Simulation summary

[HSE06 with r2SCAN's spin-orbit shift] MgPSe3 on GaTe: theoretical lower sheet's gap = 2.105 eV, theoretical upper sheet's gap = 3.039 eV
[HSE06 with r2SCAN's spin-orbit shift] MoSTe on SnS2 (remark: unreliable, as it has next to no gap): theoretical lower sheet's gap = 2.457 eV, theoretical upper sheet's gap = 1.490 eV